Calculated properties

## TaSrO2N (No. 2)
HSE06 results
ΔHf: -2.42 eV atom⁻¹

## Hg3TlSbTe5 (No. 166)
r2SCAN+rVV10 results
ΔHf: -0.15 eV atom⁻¹